First-principles data

Compound & Space group & Case & Functional & Remark & Result \\
\hline
Ba$_{2}$NiPtO$_{6}$ & P$\bar{3}$m1 & conduction electrons & r2SCAN+U + spin-orbit coupling & The undoped crystal's own electrons and holes change the coefficient by 10 μV/K or more up to 10¹⁸ per cm³ at 900 K, and the second set's often at heavier doping and lower temperature too. Those values hang on the gap, and on giving electrons and holes the same relaxation time. HSE06 gives these bands a gap of 2.47 eV & absolute Seebeck coefficient S(T = 600 K) at doping level N = 1e+18 cm⁻³ -752 μV/K; absolute Seebeck coefficient S(T = 600 K) at doping level N = 1e+19 cm⁻³ -554 μV/K; absolute Seebeck coefficient S(T = 600 K) at doping level N = 1e+20 cm⁻³ -356 μV/K; absolute Seebeck coefficient S(T = 600 K) at doping level N = 1e+21 cm⁻³ -164 μV/K \\
cubic ZrPt$_{3}$ & - & positive charge carriers (holes) & HSE06 + spin-orbit coupling & - & absolute Seebeck coefficient S(T = 600 K) at doping level N = 1e+18 cm⁻³ -6 μV/K; absolute Seebeck coefficient S(T = 600 K) at doping level N = 1e+19 cm⁻³ -6 μV/K; absolute Seebeck coefficient S(T = 600 K) at doping level N = 1e+20 cm⁻³ -4 μV/K; absolute Seebeck coefficient S(T = 600 K) at doping level N = 1e+21 cm⁻³ 6 μV/K \\
CsLi$_{2}$(OH)$_{3}$ & P2$_{1}$/m & positive charge carriers (holes) & r2SCAN + spin-orbit coupling & The holes are so heavy that they may hop rather than move in bands, which the calculation assumes & absolute Seebeck coefficient S(T = 600 K) at doping level N = 1e+18 cm⁻³ 857 μV/K; absolute Seebeck coefficient S(T = 600 K) at doping level N = 1e+19 cm⁻³ 659 μV/K; absolute Seebeck coefficient S(T = 600 K) at doping level N = 1e+20 cm⁻³ 461 μV/K; absolute Seebeck coefficient S(T = 600 K) at doping level N = 1e+21 cm⁻³ 264 μV/K \\
B-type yttrium oxide & - & positive charge carriers (holes) & HSE06 + spin-orbit coupling & - & absolute Seebeck coefficient S(T = 600 K) at doping level N = 1e+18 cm⁻³ 803 μV/K; absolute Seebeck coefficient S(T = 600 K) at doping level N = 1e+19 cm⁻³ 605 μV/K; absolute Seebeck coefficient S(T = 600 K) at doping level N = 1e+20 cm⁻³ 407 μV/K; absolute Seebeck coefficient S(T = 600 K) at doping level N = 1e+21 cm⁻³ 216 μV/K \\
TiSn9O20 & C2/m & electrons & HSE06 + spin-orbit coupling & - & absolute Seebeck coefficient S(T = 600 K) at doping level N = 1e+18 cm⁻³ -416 μV/K; absolute Seebeck coefficient S(T = 600 K) at doping level N = 1e+19 cm⁻³ -224 μV/K; absolute Seebeck coefficient S(T = 600 K) at doping level N = 1e+20 cm⁻³ -83 μV/K \\
Y$_{3}$ScO$_{6}$ & Ia$\bar{3}$ & positive charge carriers (holes) & HSE06 + spin-orbit coupling & The holes are so heavy that they may hop rather than move in bands, which the calculation assumes & absolute Seebeck coefficient S(T = 600 K) at doping level N = 1e+18 cm⁻³ 806 μV/K; absolute Seebeck coefficient S(T = 600 K) at doping level N = 1e+19 cm⁻³ 608 μV/K; absolute Seebeck coefficient S(T = 600 K) at doping level N = 1e+20 cm⁻³ 409 μV/K; absolute Seebeck coefficient S(T = 600 K) at doping level N = 1e+21 cm⁻³ 210 μV/K \\
Sr$_{2}$BiV$_{3}$O$_{11}$ & P$\bar{1}$ & positive charge carriers (holes) & r2SCAN + spin-orbit coupling & The holes are so heavy that they may hop rather than move in bands, which the calculation assumes & absolute Seebeck coefficient S(T = 600 K) at doping level N = 1e+18 cm⁻³ 724 μV/K; absolute Seebeck coefficient S(T = 600 K) at doping level N = 1e+19 cm⁻³ 526 μV/K; absolute Seebeck coefficient S(T = 600 K) at doping level N = 1e+20 cm⁻³ 327 μV/K; absolute Seebeck coefficient S(T = 600 K) at doping level N = 1e+21 cm⁻³ 124 μV/K \\
TiRhAs & Pnma & electrons & HSE06 + spin-orbit coupling & - & absolute Seebeck coefficient S(T = 600 K) at doping level N = 1e+18 cm⁻³ 12 μV/K; absolute Seebeck coefficient S(T = 600 K) at doping level N = 1e+19 cm⁻³ 9 μV/K; absolute Seebeck coefficient S(T = 600 K) at doping level N = 1e+20 cm⁻³ -14 μV/K; absolute Seebeck coefficient S(T = 600 K) at doping level N = 1e+21 cm⁻³ -40 μV/K \\